Simulation summary

With r2SCAN+rVV10, we obtain for rhombohedral CN3Y8 (space group R-3m, #166) (remark: metallic, and in good metals electrons carry most of the heat) a bulk over shear modulus of 2.82, a longitudinal sound speed of 4.83 km/s, a transverse sound speed of 2.37 km/s, a mean sound speed of 2.66 km/s, a Debye temperature of 285 K and a minimum lattice thermal conductivity of 0.69 W/(m K).

With r2SCAN, we obtain for SrZrP2 (space group R-3m) (remark: metallic, and in good metals electrons carry most of the heat) a bulk over shear modulus of 1.48, a longitudinal sound speed of 5.97 km/s, a transverse sound speed of 3.56 km/s, a mean sound speed of 3.94 km/s, a Debye temperature of 412 K and a minimum lattice thermal conductivity of 0.90 W/(m K).